Simulation summary

RuMgScSb (F-43m, #216) by r²SCAN -> volumetric mass density 6.57 g/cm³, cohesive energy 3.90 eV atom⁻¹, total DOS at the Fermi energy 0.635 per eV per atom
Pt4HfSe9Te (P3m1, #156), (0001) in-plane biaxial strain of +2.4% by r2SCAN+D3(BJ) -> wavenumber of the lowest-lying optical phonon at the Brillouin zone centre (negative if imaginary) 17.85 cm^-1
HoCo2Ge2 (I4/mmm), (001) surface, ending in half a plane of Ho over Ge by r²SCAN -> surface formation energy 1.52 J m⁻²
rock-salt muriate of potash, n-type conduction by HSE06 with spin–orbit coupling -> absolute Seebeck coefficient S(T = 300 K) at doping level N = 1e+18 cm⁻³ -388 μV K⁻¹, absolute Seebeck coefficient S(T = 300 K) at doping level N = 1e+19 cm⁻³ -199 μV K⁻¹, absolute Seebeck coefficient S(T = 300 K) at doping level N = 1e+20 cm⁻³ -61 μV K⁻¹
Fe6PtCo (P-6m2, #187) by r²SCAN (remark: not the ground state) -> calculated bandgap 0.00 eV
HfScN (P3m1, #156) by r²SCAN -> ρλ figure of merit along the worst transport axis 33.0 ×10⁻¹⁶ Ω m², spin polarization of the current 45 %
SnCd2SiP4 (I-4, #82), (101) slab, terminated by a half layer of P, with Cd beneath, from the bulk band edges by r²SCAN -> VBM depth below vacuum 5.59 eV
Li4Ba2Ca2Sb3As (Cm) by MACE-MPA-0 (machine-learned potential) -> G_VRH 25.58 GPa, Young's modulus E in the Hill approximation 62.16 GPa, maximum zone-centre vibrational frequency of the computational cell 365.7 cm^-1, excess enthalpy over a mechanical mixture of P-3m1 Li2BaCaAs2 and P-3m1 Li2BaCaSb2 10.96 meV/atom, polycrystalline Poisson's ratio ν (Hill average) 0.215, aggregate compressional wave velocity V_P 4.079 km/s
LaSeO3F (P2_1/c, #14) by r2SCAN with spin–orbit coupling -> valence-band spin splitting 0.00 meV, valence-band spin-splitting coefficient α 0.00 eV Å, spin-splitting energy ΔE (CB) 0.00 meV, spin-splitting parameter α of the conduction band 0.00 eV Å
AlCdCuS3 (Cm, #8) by r²SCAN -> density of states effective mass for electrons 0.21 m_e, effective conduction band density of states (300 K) 2.5e+18 cm^-3, energy separation to the next conduction band 1.39 eV, effective hole mass 1.0 m_e, density of states effective mass of holes 3.3 m_e, N_V (300 K) 1.5e+20 cm^-3
praseodymium dihydride (111) (Fm-3m) with a niobium digermanide (0001) (P6_222) overlayer, lattice match 3 by r2SCAN+rVV10 -> interface separation energy 2.15 J m⁻², shortest film–substrate distance 1.95 Å, work function of NbGe2 minus that of PrH2 1.52 eV
CuScY (I4mm, #107), (110) slab, d_slab = 14.1 Å by SOGGA -> electronic density of states near the Fermi level (within about 0.2 eV) 1.325 states/eV per atom
IrRh2Sr2 (Immm, #71) by r²SCAN -> shortest Rh–Rh distance 2.52 Å, shortest Rh–Ir bond length 2.62 Å, shortest Sr–Rh bond length 3.19 Å
BiInCa (Pnma, #62) by r2SCAN+rVV10 -> DOS-weighted average of E − E_F over occupied Bi 6p states -2.44 eV
ZnCoLa2C (P4/mmm, #123) by r2SCAN with spin–orbit coupling -> Co orbital moment for magnetization along the c axis 0.078 μB, orbital moment of Co for a-axis magnetisation 0.048 μB
Ga8CoLu2 (P4/mmm, #123) by r²SCAN -> ρλ figure of merit along the worst transport axis 27.3 ×10⁻¹⁶ Ω m²
P-4m2 CdZnTe2(100) [zincblende (110)] on Pnma Bi2S3(100) by r2SCAN+rVV10 with HSE06 band edges -> valence band offset of CdZnTe2 with respect to Bi2S3 0.912 eV
Na2MnCl4 (Pbam) by r2SCAN+U -> stiffness coefficient c11 52.0 GPa, stiffness coefficient c12 23.0 GPa, stiffness coefficient c13 16.9 GPa, stiffness coefficient c22 39.4 GPa, stiffness coefficient c23 21.5 GPa, stiffness coefficient c33 54.2 GPa
MnTaGe (P-62m, #189) by r²SCAN -> volumetric mass density 11.40 g/cm³, E_hull (compound itself excluded from the hull) -35 meV/atom, cohesive energy 5.36 eV atom⁻¹, total DOS at the Fermi energy 0.40 per eV per atom
Y5LaS6 (C2/m, #12), (001) slab, terminated by a half layer of LaY2, with 3 S beneath by r²SCAN -> isotropic surface stress f (tensile positive) 0.3 N/m
VMg2AcN4 (Pmn2_1, #31) by r²SCAN -> m_e*[001] 2.4 m_e, effective mass of electrons along the crystallographic a axis 2.6 m_e, b-axis electron effective mass 5.0 m_e
Mn3Zr2Si4 (P2_1/c, #14) by r²SCAN (remark: metallic, and in good metals electrons carry most of the heat) -> B/G 1.40, speed of longitudinal sound waves 6.37 km/s, transverse sound velocity 3.85 km/s, Debye velocity 4.25 km/s, Debye temperature (Θ_D) 516 K, minimal lattice thermal conductivity (k_min) 1.3 W m⁻¹ K⁻¹
AlCaNaF6 (P321, #150), (10-10) slab, F-terminated, with F, F and Ca beneath, from the bulk band edges by HSE -> surface electron affinity (EA) 1.43 eV
La6Ge2SeS3 (C2/m, #12) by r2SCAN+rVV10 -> 5d-projected local density of states at the Fermi level per eV per lanthanum atom 0.49, 4f-projected local density of states at the Fermi level per eV per lanthanum atom 0.081, 4s-projected local density of states at the Fermi level per eV per germanium atom 0.001, 4p-projected local density of states at the Fermi level per eV per germanium atom 0.16, 4p-projected local density of states at the Fermi level per eV per selenium atom 0.050, 3p-projected local density of states at the Fermi level per eV per sulfur atom 0.047